Calculated properties

| Formula | Symmetry | Case | Method | Result |
|---|---|---|---|---|
| NiUAs₂ | P4/nmm, No. 129 | - | PBEsol | modulus of rigidity (G) 62 GPa; elastic modulus (E) 161 GPa |
| ZnAu₂Sr₅ | I4/mcm, No. 140 | - | r2SCAN | plasma frequency ω_p 2.26 eV; RMS Fermi velocity 3.55 ×10⁵ m/s; ρλ 35.9 ×10⁻¹⁶ Ω m²; lowest plasma frequency ω_p 2.07 eV; ω_p,max 2.34 eV; resistivity–mean free path product along the best axis 33.3 ×10⁻¹⁶ Ω m² |
| Al₂GaB₂N₅ | Imm2, No. 44 | under 8 GPa | r²SCAN0 | computed direct band gap 5.258 eV |
| MgIrPdIn | F-43m | - | r2SCAN | ε″ (interband, 0.5 eV) 54; ε″ (interband, 0.75 eV) 36; ε″ (interband, 1 eV) 25; ε″ (interband, 1.25 eV) 18; ε″ (interband, 1.5 eV) 15; ε″ (interband, 2 eV) 13 |
| Pt₂IrLi | Cmmm, No. 65 | - | r2SCAN | DOS at E_F with SOC 0.51 per eV per atom; E_coh (SOC) 4.96 eV atom⁻¹ |
| MgLaCsTe₃ | Cmcm, No. 63 | - | HSE06 | enthalpy of formation -1.50 eV atom⁻¹ |
| Ir₂CeGe₂ | P4/nmm, No. 129 | - | r2SCAN | per-atom electron population of the occupied Ce(5d) states 2.2; occupied Ce 5d band centre relative to E_F -2.85 eV; per-atom electron population of the occupied Ce(4f) states 1.1; occupied Ce 4f band centre relative to E_F -0.48 eV; per-atom electron population of the occupied Ir(5d) states 8.0; occupied Ir 5d band centre relative to E_F -3.07 eV |
| Cd₅STe₄ | I-4, No. 82 | sheared by +2.25% between the [001] and [110] axes | PBEsol | energy relative to the unstrained structure 1.047 meV atom⁻¹; shear stress 0.467 GPa |
| C₂₄H₂₀Cd₂Cl₂N₁₂O₂ | P-1, No. 2 | - | r²SCAN+rVV10 | elastic stiffness C45 0.1 GPa; elastic stiffness C46 -1.9 GPa; elastic stiffness C56 -0.3 GPa |
| Al₃ZnAg₄ | I4/mmm, No. 139 | - | r2SCAN | absorption cross section per unit volume of a small sphere in water from 400 to 700 nm 13 μm²/μm³; absorption cross section per unit volume of a small sphere in water from 700 to 1350 nm 2.2 μm²/μm³ |
| Ga₂MgGeN₄ | Pc, No. 7 | - | evGW0 | computed energy gap 4.03 eV |
| Ba₄SrO₅ | C2/m, No. 12 | - | rigid-ion Morse (force field) | cell volume per atom 20.0 Å3/atom |